Compound	Symmetry	Case	Theory	Remark	Result
ZrWSn2S8	C2/m	-	PET-OMAD-S (machine-learned potential)	without LO-TO splitting	highest Γ-point phonon frequency 353 1/cm
Ba2Sr5Sb3O2	I4/mmm	-	r2SCAN+rVV10	-	5d-projected local density of states at the Fermi level per eV per barium atom 1.49; 4d-projected local density of states at the Fermi level per eV per strontium atom 0.25; 5s-projected local density of states at the Fermi level per eV per antimony atom 0.008; 5p-projected local density of states at the Fermi level per eV per antimony atom 0.051; 2p-projected local density of states at the Fermi level per eV per oxygen atom 0.014
NiV2Te5	No. 63	-	r2SCAN+rVV10	-	per-atom electron population of the occupied Ni(3d) states 8.9; occupied Ni 3d band center relative to the Fermi level -2.17 eV; per-atom electron population of the occupied V(3d) states 3.9; occupied V 3d band center relative to the Fermi level -1.78 eV; per-atom electron population of the occupied Te(5s) states 1.9; occupied Te 5s band center relative to the Fermi level -11.33 eV
Pt3In2	No. 194	at 600 K	DFT-r2SCAN	metallic, and in good metals electrons carry most of the heat; the lattice part leaves out scattering by electrons, so may be too high	lattice contribution to the thermal conductivity parallel to a 1.4 W/m·K; LTC along the b-axis 1.4 W/m·K; lattice thermal conductivity κl in the c direction 0.98 W/m·K
LaYRh4	F-43m	-	DFT-r2SCAN	-	bulk modulus 154 GPa
Nb2O2(SO4)3	No. 33	V_O center, site 4a at 0.12 0.65 0.23, in the growth that favours it most	r2SCAN with HSE06 band edges	-	formation energy (EF = Eg/2) 1.12 eV
Ga(010) on a BaO-terminated BaTiO3(001) (cubic perovskite structure) substrate	-	-	r2SCAN+rVV10	this method failed a lab check: a work of adhesion's change between two substrates	work of interfacial separation per unit area 0.710 J/m^2; min(W_sep, 2γ_metal) 0.712 J/m^2; θc 117 deg
Rb5AuPoO2	No. 123	-	r2SCAN shifted to the HSE06 gap + spin-orbit coupling	-	static refractive index n(0) 1.89; optical dielectric constant 3.58; refractive index at 589 nm 2.02; birefringence in the long-wavelength limit 0.122; refractive-index anisotropy at 589 nm 0.178; direct absorption onset at α = 1 μm⁻¹ 2.59 eV